First-principles data

When L12 Pd3Cr (Pm-3m) is calculated with PBEsol+DMFT, the largest persistent d-electron local moment in the paramagnet is 4.287 μ_B and the highest instantaneous on-site magnetic moment of the d electrons is 4.383 μ_B.

When C20H10N4O2 (P-1) is calculated with r²SCAN+rVV10, the elastic modulus c24 is 3.8 GPa, the elastic modulus c25 is 2.2 GPa, the elastic modulus c26 is 16.6 GPa, the elastic modulus c34 is -5.3 GPa, the elastic modulus c35 is -14.5 GPa and the elastic modulus c36 is -1.1 GPa.

We ran r²SCAN on zinc-blende BeSe (F-43m) (remark: signs depend on the cell's orientation) and found that its piezoelectric polarisation per unit strain, e14 is -0.27 C/m².

We ran MACE-MPA-0+D3(BJ) (machine-learned potential) on SnAlAgS4 (I-4) and found that its formation enthalpy is -0.66 eV per atom.